Simulation summary

Q: What does DFT (PBE) give for MgO8Ta2Zr (space group Cm) (biaxially strained by +1% in the (001) plane)?
A: The E(ε) − E(0) is 2.160 meV atom⁻¹ and the average in-plane stress (tensile positive) is 2.855 GPa.

Q: What does WC give for zinc-blende indium monophosphide (space group F-43m) (biaxially strained by +1.5% in the (111) plane)?
A: The E(ε) − E(0) is 4.832 meV atom⁻¹ and the average in-plane stress (tensile positive) is 1.955 GPa.

Task: estimate the WC result for Mg2Si (dimagnesium silicide) (space group Fm-3m) (+3% uniaxial strain parallel to [001]).
Answer: E(ε) − E(0) 6.738 meV atom⁻¹ and axial stress under uniaxial loading (tensile positive) 3.317 GPa

Q: What does PET-MAD-S 1.6 (machine-learned potential) give for MoP3TaW (space group P3m1) (+1.5% uniaxial strain parallel to [0001])?
A: The E(ε) − E(0) is 3.528 meV atom⁻¹ and the axial stress under uniaxial loading (tensile positive) is 4.969 GPa.

Task: estimate the AM05 result for PtS (space group P42/mmc) (-1% biaxial strain in the (001) plane).
Answer: E(ε) − E(0) 1.873 meV atom⁻¹ and average in-plane stress (tensile positive) -1.584 GPa

Task: estimate the PET-MAD-S 1.6 (machine-learned potential) result for B3 beryllium selenide (biaxially strained by -2.25% in the (001) plane).
Answer: E(ε) − E(0) 7.853 meV atom⁻¹ and average in-plane stress (tensile positive) -3.387 GPa

Task: estimate the MEAM (force field) result for 9R elemental lithium (space group R-3m) (shear strain of +3.38% between the [11-20] and [0001] directions).
Answer: E(ε) − E(0) 0.320 meV atom⁻¹ and shear stress 0.142 GPa

Task: estimate the DFT (LDA) result for antifluorite disodium selenide (space group Fm-3m) (-3% uniaxial strain parallel to [001]).
Answer: E(ε) − E(0) 3.253 meV atom⁻¹ and axial stress under uniaxial loading (tensile positive) -1.236 GPa